Computed values

We ran B3LYP on CaAl2O4 (space group P21/m) and found that its calculated E_g^dir is 7.16 eV, its crystal density is 3.57 g/cm3 and its decomposition energy ΔE_d (compound minus competing phases) is 75 meV atom⁻¹. Experiment gives CaAl2O4 (phase not stated) a density of 2.981 g/cm³ (298 K, monoclinic).
We ran r2SCAN+U on Ti3NbO8 (space group Cmc21) and found that its calculated E_g^dir is 0.63 eV.
We ran DFT-HSE06 on ZrTe2O8 (space group C2/m) and found that its calculated E_g^dir is 3.26 eV and its calculated band gap with SOC is 3.22 eV.
We ran DFT-HSE06 on Ag2CO3 (space group C2/c) and found that its calculated E_g^dir is 2.57 eV and its calculated band gap with SOC is 1.90 eV. Experiment gives Ag2CO3 (monoclinic, P21/m) a band gap of 2.5 eV.
We ran DFT-HSE06 on RbCuScS3 (space group Cmcm) and found that its calculated E_g^dir is 0.64 eV.
When CoAlCr4S8 (space group F-43m) is calculated with DFT-HSE06, the calculated E_g^dir is 1.36 eV.
When YZr2Ni3InBi2 (space group Imm2) is calculated with DFT-HSE06, the calculated E_g^dir is 0.44 eV.
We ran DFT-HSE06 on C7H9CoNO7 (space group P-1) and found that its calculated E_g^dir is 4.02 eV.
We ran DFT-HSE06 on Tl2FeVF6 (space group I4/mmm) and found that its calculated E_g^dir is 2.37 eV and its calculated band gap with SOC is 2.18 eV.
When BaGe2P2 (space group P42mc) is calculated with GW (G0W0@r2SCAN), the calculated E_g^dir is 1.42 eV, the Z(VBM) is 0.75, the Z_CBM is 0.78, the calculated band gap with SOC is 1.32 eV and the calculated SOC-corrected minimum direct gap is 1.42 eV.
When BaPa2S6 (space group P-31m) is calculated with DFT-HSE06, the calculated E_g^dir is 2.90 eV, the calculated band gap with SOC is 2.76 eV and the calculated SOC-corrected minimum direct gap is 2.82 eV.
When NaPb2BiCl8 (space group P2/m) is calculated with DFT-HSE06, the calculated E_g^dir is 4.10 eV, the calculated band gap with SOC is 2.79 eV and the calculated SOC-corrected minimum direct gap is 3.06 eV.
When Ag3VO4 (space group Pmn21) is calculated with DFT-HSE06, the calculated E_g^dir is 2.14 eV and the calculated band gap with SOC is 2.07 eV.
We ran r2SCAN+rVV10 on Ga2S3 (space group Cmc21) and found that its calculated E_g^dir is 2.13 eV. In experiments on Ga2S3 (Cc), the band gap is 3.4 eV.
When SrZn2AsP (space group Pnma) is calculated with DFT-r2SCAN, the calculated E_g^dir is 0.83 eV.
We ran GW (G0W0@r2SCAN) on NiGa2Se4 (space group P-3m1) and found that its calculated E_g^dir is 1.48 eV, its Z(VBM) is 0.72 and its Z_CBM is 0.78.